When TaWMo (P3m1) is calculated with DFT-PBE, the unit cell volume is 49.78 Å³ and the number of formula units Z is 1.

We ran EAM (force field) on Co₂Cu₃Al₄ (Pmmm) and found that its volume of the unit cell (9 atoms) is 145.2 Å³ and its volume per atom is 16.13 Å³.

When Ru₂Co₂Al₇ (C2/m) is calculated with DFT-PBEsol, the volume of the conventional unit cell (22 atoms) is 303.3 Å³.

When LuLaN₂ (R3̄m) is calculated with r²SCAN+rVV10, the unit cell volume (hexagonal axes) is 188.0 Å³ and the number of formula units Z is 3.

We ran DFT-r2SCAN on Dy5Mo(BO3)6 (P-1) and found that its volume of the conventional unit cell is 345.6 Å³ and its number of formula units Z is 1.

We ran DFT-r2SCAN on Ga₈SiGe₃O₄ (C2) and found that its unit cell volume (32 atoms) is 541.4 Å³.

We ran DFT-PBEsol on MnFeZrGe₂ (I4̄m2) and found that its cell volume (Z = 2) is 148.4 Å³ and its volume per atom is 14.84 Å³.

When cubic trisodium antimonide (Fm3̄m) is calculated with PET-OMat-S+D3(BJ) (machine-learned potential), the unit cell volume is 397.3 Å³ and the number of formula units Z is 4.

When P₂Se (P2₁/m) is calculated with PET-OMat-S+D3(BJ) (machine-learned potential), the volume of the unit cell (6 atoms) is 119.5 Å³.

We ran DFT (LDA) on GaS (P63mc) and found that its cell volume V (16 atoms) is 332.5 Å³.

When NaAgI₂ (P3m1) is calculated with DFT-r2SCAN, the unit cell volume is 140.8 Å³ and the number of formula units Z is 1.

When Sr5Si3 (I4/mcm) is calculated with DFT-r2SCAN, the unit cell volume (32 atoms) is 1035 Å³.

When Li₂SiTe₃ (Cc) is calculated with DFT-r2SCAN, the unit cell volume is 715.5 Å³, the number of formula units Z is 4 and the volume per atom is 29.81 Å³.

When CaNi2Cd (R-3m) is calculated with DFT-PBEsol, the unit-cell volume (hexagonal axes) is 229.3 Å³, the number of atoms in the cell is 12 and the volume per atom is 19.11 Å³.

When dihafnium sulfide (P6₃/mmc) is calculated with r²SCAN+rVV10, the conventional cell volume is 115.1 Å³, the number of atoms in the cell is 6 and the volume per atom is 19.19 Å³.

We ran MACE-MPA-0 (machine-learned potential) on D022 NbGa₃ and found that its unit cell volume is 126.2 Å³ and its number of atoms in the cell is 8.